DFT results

W4GeC2As (space group P-6m2, hexagonal) by MACE-MPA-0 (machine-learned potential) -> volume of the unit cell 104.4 Å³, number of formula units Z 1, volume per atom 13.04 Å³